Computed values

At the r2SCAN+rVV10 level, Na2PuBr2Cl4 (space group C2/m) shows an energy above hull of 27 meV/atom, a cohesive energy of 3.54 eV/atom, a density of 3.82 g/cm³ and a formation energy with spin-orbit coupling of -1.980 eV/atom.
At the r2SCAN with HSE06 band edges level, O on As's site in CaCuAs (space group P63/mmc) (in the growth that favours it most) (remark: further charges may be stable) shows a formation energy with Fermi level in mid gap of 3.80 eV.
According to r2SCAN+rVV10, Ba7ZnBi2O2 (space group I4/mmm, tetragonal) has a sizes of spin moments (with spin-orbit coupling, Zn) of 0.50 μB and a net spin moment (with spin-orbit coupling) of 2.02 μB per formula unit.
At the HSE06+SOC level, electrons in the conduction band of MgTa2N4 (space group Cmcm, orthorhombic) shows a Seebeck coefficient at 900 K (doping 1e+18 per cm³) of -618 μV/K, a Seebeck coefficient at 900 K (doping 1e+19 per cm³) of -421 μV/K, a Seebeck coefficient at 900 K (doping 1e+20 per cm³) of -230 μV/K and a Seebeck coefficient at 900 K (doping 1e+21 per cm³) of -82 μV/K.
At the r2SCAN meta-GGA level, YZrPd6 (space group P4/mmm, tetragonal) shows a volume of 16.5 Å³ per atom.
At the r2SCAN meta-GGA level, Lu7Pd2Te2 (space group Imm2) shows a shear modulus of 33.7 GPa, a Young's modulus of 87.2 GPa, a Poisson ratio of 0.29, a density of 10 g/cm³, a hydrostatic bulk modulus of 69.9 GPa and a universal anisotropy index of 0.24.
According to r2SCAN+rVV10, P-31c Ti6O(0001) on F-43m GaSb(111)B, fit 2 has a shortest distance across of 2.71 Å and an interface dipole of -0.356 eV.
At the r2SCAN meta-GGA level, NaBa3Pu2O9 (space group Cm, monoclinic) shows an electron density of states mass of 16 m_e, an effective density of conduction states at 300 K of 1.6e+21 per cm³, a distance to the next conduction band of its spin of 0.02 eV, a hole mass of 25 m_e, a hole density of states mass of 11 m_e and an effective density of valence states at 300 K of 8.8e+20 per cm³.
At the r2SCAN+rVV10 level, platinum(111) deposited on Mo5Ge3(110) shows a work of separation of 4.66 J/m², a shortest distance across of 2.50 Å and a contact potential of 1.27 eV.
At the r2SCAN meta-GGA level, Ta3Mo2 (space group I4/mmm, tetragonal) shows a states at Fermi level with spin-orbit coupling of 0.85 per eV per atom.
According to r2SCAN+U, Ca3LaTi4O12 (space group Pm, monoclinic) has an electrons per atom (filled shells, O 2p) of 5.0 and a band centre from the Fermi level (filled shells, O 2p) of -5.34 eV.
At the r2SCAN meta-GGA level, vanadium(V) oxide (space group Cc, monoclinic) shows a hole mass (at 31° from c) of 1.9 m_e, a hole mass (along b) of 2.8 m_e and a hole mass (at 31° from the normal to the bc plane) of 3.6 m_e.
At the r2SCAN+U level, Sr3BiMnO6 (space group P21/c) shows a bulk modulus of 87 GPa.
At the r2SCAN meta-GGA level, Y2NiPtSi4 (space group Amm2, orthorhombic) shows a states at Fermi level with spin-orbit coupling of 0.34 per eV per atom and a cohesive energy with spin-orbit coupling of 5.51 eV/atom.
According to r2SCAN+D4, Ba2CaO3 (space group C2/c, monoclinic) has a lowest optical phonon at the zone centre (negative if imaginary) of 47.70 cm⁻¹, a mean electronic relative permittivity of 3.723 and a long-wavelength refractive index (mean over directions) of 1.929.
According to r2SCAN+rVV10, C9H12O5 (space group P-1, triclinic) has an elastic constant (C45) of 0.7 GPa, an elastic constant (C46) of 0.8 GPa and an elastic constant (C56) of 0.8 GPa.
According to isotropic Eliashberg theory in PBEsol, ScTi2N3 (space group P-3m1) has a superconducting temperature by isotropic Eliashberg theory of 3.2 K.
According to r2SCAN+rVV10 with HSE06 band edges, F-43m AlAs(110) on Pnma GeSe(100) has a valence offset (film less substrate) of -0.53 eV and a conduction offset (film less substrate) of 0.12 eV.
At the HSE06 hybrid DFT level, TlAsO3 (space group R-3) shows a calculated band gap of 3.05 eV.
According to r2SCAN meta-GGA, Y4Ru2Pd (space group R-3m, rhombohedral) has a quadrupole coupling size (Pd) of 5.11 MHz and a highest NQR line (Pd) of 1.53 MHz.
According to r2SCAN meta-GGA, La3CO2 (space group Fddd) has a states at the Fermi level of 0.24 per eV per atom.
At the r2SCAN+rVV10 with HSE06 band edges level, In vacancy in InGa2Te3 (space group C2/m) (remark: further charges may be stable) shows an emission width at 300 K (hole capture at charge -3) of 0.31 eV.
At the r2SCAN shifted to the HSE06 gap level, Ag4PbP10 (space group R3m, rhombohedral) shows a calculated onset above band gap of 1.01 eV, an onset of direct absorption at 10 per μm of 2.13 eV, a direct absorption at 589 nm of 8.2 per μm and an efficiency of an ideal solar cell 0.5 μm thick by direct absorption of 9.1 %.
According to r2SCAN meta-GGA, Ca4Al6WO16 (space group I-43m) has a mean electron mass of 0.58 electron masses.
At the r2SCAN meta-GGA level, CaMg6Al (space group Amm2, orthorhombic) shows a colour CIELAB (L*) of 92, a colour CIELAB (a*) of 1, a colour CIELAB (b*) of 0.00 and a colour CIELAB (C*) of 1.
According to r2SCAN+rVV10, Fm-3m Pd(111) on Fm-3m Rb2TeCl6(111) (remark: this method failed a lab check: work of separation) has a work of separation of 0.621 J/m².
According to r2SCAN meta-GGA, cubic tricobalt tetraselenide (remark: the magnetic order is undecided) has a net moment of 0.00 μB per atom.
According to HSE06 hybrid DFT, HgSnBiAs (space group I212121) has a calculated band gap of 0.00 eV.
At the r2SCAN meta-GGA level, PaIrAl5 (space group P4/mmm, tetragonal) shows a mean Bader basin volume (Pa) of 23.1 Å³, a mean Bader basin volume (Ir) of 40.8 Å³ and a mean Bader basin volume (Al) of 12.8 Å³.
At the GAM level, Ni substituting for Au in LaAu2ZnAl2 (space group C2/m) (1 in 8) shows a density of states within about 0.4 eV of the Fermi level of 0.580 states/eV per atom.
According to HSE06+SOC, Ag2HgSiTe2Se2 (space group C2) has a undoped Seebeck coefficient with scattering by density of states (600 K) of -731 μV/K and a undoped Seebeck coefficient with scattering by density of states (900 K) of -490 μV/K.
According to r2SCAN meta-GGA, ScNiPtZn (space group I-4m2) has a field gradient Vzz (Sc) of -0.78 ×10²¹ V/m², a field gradient's asymmetry (Sc) of 0.00, a quadrupole coupling size (Sc) of 4.15 MHz, a highest NQR line (Sc) of 0.889 MHz and a field gradient Vzz (Zn) of -1.84 ×10²¹ V/m².